Computed values

Task: estimate the HSE06 result for Pd migration by the interstitial mechanism in InGaAs2 (ordered zinc-blende, charge 0).
Answer: migration barrier (within the (0 0 1) plane) 0.19 eV

Task: estimate the r2SCAN on a learned potential's paths result for Si hopping between interstitial positions in C54 TiSi2 (path: the easiest).
Answer: migration barrier 0.06 eV

Q: What does HSE06 give for the Ge–vacancy pair moving on the Ga sublattice in wurtzite GaN (q = -2) (remark: this method missed its lab check)?
A: The migration barrier (within the (0 0 1) plane) is 2.71 eV.

Task: estimate the RPA+ on r2SCAN's orbitals result for Cu migration by the interstitial mechanism in GaAs (zinc-blende, charge +1).
Answer: migration barrier (in all three dimensions) 0.22 eV

Q: What does HSE06 give for Li hopping between interstitial positions in zinc-blende GaP (q = +1)?
A: The migration barrier (in all three dimensions) is 0.65 eV.

Task: estimate the RPA+ on r2SCAN's orbitals result for Al hopping between interstitial positions in fluorite-type CaF2 (q = +3) (remark: 2 of the search's elastic bands or relaxations gave no result, which could hide a lower path; this method missed its lab check).
Answer: migration barrier (in all three dimensions) 2.02 eV

Q: What does RPA+ on HSE06's orbitals give for Ag hopping between interstitial positions in ordered crystalline ZnGaInO4 (q = +2, unpaired electrons: 1) (remark: In r2SCAN a form with the displaced host atom further from the guest, or the host further rearranged, lies up to 0.2 eV below the lowest compact form; this method missed its lab check)?
A: The migration barrier (along [0 1 0]) is 0.68 eV.

Task: estimate the r2SCAN result for the Cl–vacancy pair moving on the Se sublattice in zinc-blende ZnSe (q = +3) (remark: The guest and the vacancy have formal charges of one sign, so they may repel, and be kept together only by the definition; this method missed its lab check).
Answer: migration barrier (in all three dimensions) 1.48 eV

Task: estimate the CCSD(T) embedded in RPA+ result for Ni migration by the interstitial mechanism in AlN (wurtzite, charge 0) (remark: this method missed its lab check).
Answer: migration barrier (within the (0 0 1) plane) 1.02 eV

Q: What does HSE06 give for Ag hopping between interstitial positions in rhombohedral TaLiO3 (q = +1) (remark: this method missed its lab check)?
A: The migration barrier (in all three dimensions) is 2.03 eV.

Q: What does r2SCAN give for Zn migration by the interstitial mechanism in MoS2 (bulk 2H, charge +2) (remark: this method missed its lab check)?
A: The migration barrier (within the (0 0 1) plane) is 0.49 eV.

Task: estimate the HSE06 on a learned potential's paths result for O migration by the vacancy mechanism in calcium ferrite-type CaAl2O4 in Pnma (charge: -2, path: the easiest).
Answer: migration barrier 0.88 eV

Task: estimate the r2SCAN result for the Mo–vacancy pair moving on the Ta sublattice in bcc Ta in Im-3m, no. 229.
Answer: migration barrier (in all three dimensions) 1.40 eV, top of the highest hop in which the guest moves 1.40 eV, activation energy of diffusion 4.33 eV, vacancy formation energy 3.05 eV and solute-vacancy binding energy (positive if they attract) 0.11 eV
When Ta (Im-3m) is measured, the activation energy of diffusion is 3.51 eV (for Mo, tracer).

Q: What does HSE06 give for Mg hopping between interstitial positions in diamond-cubic Si (q = +2)?
A: The migration barrier (in all three dimensions) is 1.07 eV.

Q: What does r2SCAN on a learned potential's paths give for migration of the F vacancy in Ba4MgC4N8F2 in P2_1/c, no. 14 (ion charge: -1, path: the easiest)?
A: The migration barrier is 1.95 eV.

Q: What does r2SCAN give for W hopping between interstitial positions in zinc-blende CdTe in F-43m, no. 216 (q = +1, unpaired electrons: 3) (remark: The search reached its limit of time before it had tried every likely hop, so a lower path is likelier than usual; If the spin changes on the way, to 5 unpaired electrons, the barrier in r2SCAN could be as low as 0.75 eV)?
A: The migration barrier (in all three dimensions) is 0.88 eV.

Q: What does RPA+ on HSE06's orbitals give for Li hopping between interstitial positions in rhombohedral YOF (q = +1) (remark: The lowest form's or the saddle's largest moves, in the smaller cell and then in HSE06, add up to over 0.8 Å, so HSE06's value is less sure; this method missed its lab check)?
A: The migration barrier (within the (0 0 1) plane) is 2.00 eV.

Task: estimate the HSE06 result for Be hopping between interstitial positions in β-Ga2O3 in C2/m, no. 12 (q = +2).
Answer: migration barrier (along [0 1 0]) 0.85 eV

Q: What does r2SCAN give for Cl migration by the vacancy mechanism in ZnS (zinc-blende, on S's site, paired with a vacancy of S, charge +1) (remark: this method missed its lab check)?
A: The migration barrier (in all three dimensions) is 2.66 eV.

Task: estimate the HSE06 result for Ru migration by the interstitial mechanism in TiO2 in P42/mnm (rutile, charge +4, unpaired electrons: 2) (remark: r2SCAN's barrier changed by -0.53 eV from the smaller supercell to the larger, so it may not be converged in the cell's size).
Answer: migration barrier (within the (0 0 1) plane) 1.82 eV

Q: What does HSE06 give for N hopping between interstitial positions in orthorhombic YF3 in Pnma, no. 62 (q = -3) (remark: r2SCAN's barrier changed by +0.31 eV from the smaller supercell to the larger, so it may not be converged in the cell's size)?
A: The migration barrier (along [0 0 1]) is 1.58 eV.

Task: estimate the RPA+ on r2SCAN's orbitals result for As migration by the interstitial mechanism in HfO2 (monoclinic, charge +3) (remark: this method missed its lab check).
Answer: migration barrier (along [1 0 1]) 3.45 eV

Task: estimate the r2SCAN result for K hopping between interstitial positions in hexagonal BN (q = +1) (remark: this method missed its lab check).
Answer: migration barrier (within the (0 0 1) plane) 0.16 eV

Q: What does r2SCAN give for Ta migration by the interstitial mechanism in AlAs in F-43m (zinc-blende, charge +2, unpaired electrons: 3) (remark: If the spin changes on the way, to 1 unpaired electrons, the barrier in r2SCAN could be as low as 2.27 eV; If the spin changes on the way, to 1 unpaired electrons, the barrier in HSE06 could be as low as 2.34 eV)?
A: The migration barrier (in all three dimensions) is 2.45 eV.